MS1 run on SrSc2O4 in Fd-3m finished: conventional cell volume = 809.6 Å³, number of atoms in the cell = 56
DFT (PBEsol) run on SmNi4Sb in Cmmm finished: conventional cell volume (12 atoms) = 179.5 Å³
r2SCAN meta-GGA run on Ge2BiSb3Te8 in Pm finished: conventional cell volume = 442.9 Å³, number of formula units Z = 1, volume per atom = 31.64 Å³
r2SCAN+rVV10 run on CuP4Se4I in Cmce finished: conventional cell volume = 2182 Å³, number of formula units Z = 8
r2SCAN meta-GGA run on Ba4Au2In in Cmmm finished: conventional cell volume = 539.7 Å³, number of atoms in the cell = 14
DFT (PBEsol) run on PbZrO3 in R3c finished: conventional cell volume (hexagonal axes, 30 atoms) = 425.2 Å³
r2SCAN meta-GGA run on Mg14MnSn in Amm2 finished: conventional cell volume = 703.0 Å³, number of formula units Z = 2
r2SCAN+rVV10 run on CrTa7Nb8S8 in P4mm finished: conventional cell volume (24 atoms) = 401.8 Å³, volume per atom = 16.74 Å³
DFT (PBEsol) run on NbBi6O12 in R-3 finished: conventional cell volume (hexagonal axes) = 849.2 Å³, number of formula units Z = 3
PET-OMat-S+D3(BJ) (machine-learned potential) run on Ta2NbSbO10 in Pmm2 finished: conventional cell volume = 177.7 Å³, number of atoms in the cell = 14
r2SCAN+rVV10 run on gamma-Y2Si2O7 finished: conventional cell volume = 281.6 Å³, number of formula units Z = 2
DFT (PBE) run on HfTiN2 in Pmmn finished: conventional cell volume (8 atoms) = 86.25 Å³
r2SCAN meta-GGA run on ScRh2PtB in P4/mmm finished: conventional cell volume = 70.25 Å³, number of atoms in the cell = 5, volume per atom = 14.05 Å³
PBE+D3 run on scheelite-type EuWO4 (remark: D3 may have made this false) finished: conventional cell volume (Z = 4) = 339.1 Å³, volume per atom = 14.13 Å³
DFT (PBEsol) run on Sc3HfCo4 in Pmmm finished: conventional cell volume = 117.7 Å³, number of atoms in the cell = 8
PET-OMAD-S (machine-learned potential) run on CaSnC4N4S4 in C2 finished: conventional cell volume (28 atoms) = 477.6 Å³